DFT results

Within r²SCAN+rVV10, MnSbS$_2$Br [C2/m] is found to have a magnetic moment per formula unit of 0.00 μB.
Ca$_2$IrMnO$_6$ [P2$_1$/c] was studied in r²SCAN, where its net magnetic moment equals 3.47 μB per formula unit.
In$_4$Nb$_7$Mo$_5$O$_{24}$ [Amm2] was studied in r²SCAN (remark: the magnetic order is undecided), where its total spin moment equals 0.69 μB per formula unit.
BaCrNiAs$_2$ [I$\bar{4}$m2] was studied in r²SCAN (remark: doubtful), where its net moment per formula unit equals 2.0 μB.
BaAg$_2$GeTe$_4$ [I$\bar{4}$2m] was studied in r²SCAN, where its net moment per formula unit equals 0.00 μB.
CaPd6Cd [Pmma] was studied in r²SCAN, where its total magnetic moment equals 0.00 μB per formula unit.
Within r²SCAN, V$_3$Co$_7$ [C2/m] is found to have a net magnetic moment of 3.26 μB/formula unit.
Within r²SCAN, CsAl$_2$Ti$_2$F$_{15}$ [R$\bar{3}$c] is found to have a net magnetic moment of 0.00 μB/formula unit.